{"formula": "SrCrO₂", "sg": "P4/mmm", "xc": "DFT (r2SCAN)", "unit-cell volume (4 atoms) [Å³]": 54.47}
{"formula": "CoPt₅", "sg": "P4/mmm", "xc": "DFT (PBEsol)", "unit-cell volume [Å³]": 86.12, "number of atoms in the cell": 6, "volume per atom [Å³]": 14.35}
{"formula": "SnAsTe₃", "sg": "R3m", "xc": "rev-vdW-DF2", "unit-cell volume (hexagonal axes) [Å³]": 445.7, "number of formula units Z": 3}
{"formula": "K₄CuNi₃F₁₂", "sg": "Im3̄m", "xc": "r2SCAN+U", "unit-cell volume (Z = 2) [Å³]": 518.0}
{"formula": "ScGeSbTe₄", "sg": "R3m", "xc": "DFT-LDA", "unit-cell volume (hexagonal axes, Z = 3) [Å³]": 598.4}
{"formula": "HfSe₂", "sg": "R3̄m", "xc": "r2SCAN+D3(BJ)", "unit-cell volume (hexagonal axes) [Å³]": 231.2, "number of atoms in the cell": 9, "volume per atom [Å³]": 25.69}
{"formula": "Sr₂Rh₃PtSn₄", "sg": "P4̄m2", "xc": "DFT (r2SCAN)", "unit-cell volume (Z = 1) [Å³]": 224.8, "volume per atom [Å³]": 22.48}
{"formula": "Rb₂K₂HgAs₂", "sg": "R3̄m", "xc": "r2SCAN+rVV10", "unit-cell volume (hexagonal axes, 21 atoms) [Å³]": 829.7, "volume per atom [Å³]": 39.51}
{"formula": "InSbSiO₆", "sg": "P312", "xc": "hybrid DFT (HSE06)", "unit-cell volume (Z = 1) [Å³]": 96.75}
{"formula": "InAs", "sg": "P6₃/mmc", "xc": "SCAN+rVV10", "unit-cell volume [Å³]": 91.82, "number of formula units Z": 2, "volume per atom [Å³]": 22.95}
{"formula": "TaMnAu6", "sg": "C2/m", "xc": "PET-OMat-S (machine-learned potential)", "unit-cell volume [Å³]": 279.3, "number of formula units Z": 2, "volume per atom [Å³]": 17.46}
{"formula": "Er5Si4", "sg": "P21/c", "xc": "DFT (r2SCAN)", "unit-cell volume [Å³]": 808.2, "number of atoms in the cell": 36, "volume per atom [Å³]": 22.45}